Computed values

r2SCAN+rVV10 predicts that VCo2NiSi5 (P3m1) has a unit cell volume (Z = 1) of 114.9 Å³ and a volume per atom of 12.77 Å³. WC predicts that cubic ZrN has a unit cell volume of 94.17 Å³, a number of formula units Z of 4 and a volume per atom of 11.77 Å³. r2SCAN+rVV10 predicts that Li2SiP2 (No. 9) has a unit cell volume (Z = 4) of 340.0 Å³. DFT-PBEsol predicts that ScHf3N2S2 (P3m1) has a unit cell volume of 111.6 Å³, a number of atoms in the cell of 8 and a volume per atom of 13.95 Å³. DFT-r2SCAN gives Cr6N (No. 162) a unit cell volume (Z = 1) of 74.78 Å³ and a volume per atom of 10.68 Å³. WC predicts that Ga4NAs3 (No. 38) has a unit cell volume of 319.7 Å³ and a number of atoms in the cell of 16. PET-MAD-S 1.6 (machine-learned potential) predicts that CuYBaSe3 (No. 63) has a unit cell volume (Z = 4) of 623.5 Å³ and a volume per atom of 25.98 Å³. DFT-PBEsol gives MgCaF4 (No. 88) a unit cell volume of 296.1 Å³ and a number of formula units Z of 4. DFT-r2SCAN gives kravtsovite (Ag2PdS) a unit cell volume (16 atoms) of 278.9 Å³. DFT-r2SCAN gives VTiGe (No. 129) a unit cell volume (6 atoms) of 89.71 Å³ and a volume per atom of 14.95 Å³. DFT-r2SCAN gives InPt5Si (No. 123) a unit cell volume (Z = 1) of 111.2 Å³. DFT-HSE06 gives pseudowollastonite-type BaGeO3 (No. 15) a unit cell volume (60 atoms) of 1100 Å³. DFT-HSE06 predicts that TaAs (No. 109) has a unit cell volume (8 atoms) of 137.5 Å³ and a volume per atom of 17.18 Å³. DFT-r2SCAN gives BiZnSrSb (No. 62) a unit cell volume of 467.4 Å³ and a number of formula units Z of 4. DFT (LDA) gives Al3PtMg3Si2 (No. 189) a unit cell volume of 151.0 Å³ and a number of formula units Z of 1. DFT-r2SCAN gives VFeRuIr (Pmmm) a unit cell volume of 52.76 Å³ and a number of formula units Z of 1.